GGA-PBEsol gives AlPt₂SrTi (I4̄m2, no. 119) a min. optical phonon freq. at Γ (imag. as negative) of 103.2 cm⁻¹. r²SCAN gives As₂Rh₂Sr (P3₂21, no. 154) a min. optical phonon freq. at Γ (imag. as negative) of 85.16 cm⁻¹. PET-MAD-S 1.6 (machine-learned potential) predicts that Sc5GeTe5 (C2/m) has a min. optical phonon freq. at Γ (imag. as negative) of 49.03 cm⁻¹. GGA-PBEsol gives Ag₇Au (C2/m, no. 12) a min. optical phonon freq. at Γ (imag. as negative) of 56.22 cm⁻¹. r²SCAN gives ordered Cd₀.₅Zn₀.₅S₀.₂₅Te₀.₇₅ (Pmm2, no. 25) a min. optical phonon freq. at Γ (imag. as negative) of 35.49 cm⁻¹, a lattice thermal conductivity (κ_xx + κ_yy + κ_zz)/3 at 300 K of 4.676 W/m·K and an average κ_L at 300 K (isotopically pure) of 4.768 W/m·K. SOGGA predicts that Be2SSe (P-4m2) has a min. optical phonon freq. at Γ (imag. as negative) of 176.7 cm⁻¹. r²SCAN gives Mo₃NiRh₂ (P6̄m2, no. 187) a min. optical phonon freq. at Γ (imag. as negative) of 68.86 cm⁻¹. HSE predicts that ordered Ti₀.₅Zr₀.₅Cu (P4mm, no. 99) has a min. optical phonon freq. at Γ (imag. as negative) of 153.6 cm⁻¹. r²SCAN predicts that Al₃Co₄La (R3̄m, no. 166) has a min. optical phonon freq. at Γ (imag. as negative) of 85.07 cm⁻¹. GGA-PBEsol predicts that Si4GeSn3 (Cm) (-3% uniaxial strain along [100]) has a min. optical phonon freq. at Γ (imag. as negative) of 47.52 cm⁻¹. MACE-MPA-0 (machine-learned potential) gives Mn4Fe (I4/m) (at 6 GPa) a min. optical phonon freq. at Γ (imag. as negative) of 153.4 cm⁻¹. GGA-PBEsol gives Zr3Cu2AuAl3 (P-62m) a min. optical phonon freq. at Γ (imag. as negative) of 108.4 cm⁻¹. MACE-MPA-0 (machine-learned potential) gives AlNi₃SrZn (P2/m, no. 10) a min. optical phonon freq. at Γ (imag. as negative) of 99.72 cm⁻¹. GGA-PBEsol predicts that Hf₄PtZn (Cmmm, no. 65) has a min. optical phonon freq. at Γ (imag. as negative) of 53.04 cm⁻¹. PET-OMAD-S (machine-learned potential) gives AlAuS₂ (R3̄m, no. 166) a min. optical phonon freq. at Γ (imag. as negative) of 83.08 cm⁻¹. HSE predicts that GaNaSe₂ (P3̄m1, no. 164) has a min. optical phonon freq. at Γ (imag. as negative) of 104.6 cm⁻¹. GGA-PBEsol gives Al6Sn5 (R-3c) a min. optical phonon freq. at Γ (imag. as negative) of 12.24 cm⁻¹. MACE-MPA-0 (machine-learned potential) predicts that Ba₂O₃Sc (Immm, no. 71) (uniaxial strain ∥ [001]: -0.75%) has a min. optical phonon freq. at Γ (imag. as negative) of 68.92 cm⁻¹. SevenNet-0 (machine-learned potential) predicts that CCuIrLa₂ (P4/mmm, no. 123) has a min. optical phonon freq. at Γ (imag. as negative) of -31.94 cm⁻¹. DFT-LDA predicts that AsClSe (P3m1, no. 156) (at p = 1 GPa) has a min. optical phonon freq. at Γ (imag. as negative) of 124.2 cm⁻¹. r²SCAN predicts that Co₃CuNbTa (R3m, no. 160) (under biaxial strain of +1.5% in the (0001) plane) has a min. optical phonon freq. at Γ (imag. as negative) of -80.28 cm⁻¹. HSE predicts that Na₂O₄Pd₃ (Immm, no. 71) (uniaxial strain ∥ [001]: -2%) has a min. optical phonon freq. at Γ (imag. as negative) of 76.99 cm⁻¹. DFT-LDA gives CdPbSSe (P6₃mc, no. 186) (at p = 1 GPa) a min. optical phonon freq. at Γ (imag. as negative) of 16.19 cm⁻¹. HSE gives Ta2TiSi3C6 (P3m1) a min. optical phonon freq. at Γ (imag. as negative) of 53.11 cm⁻¹.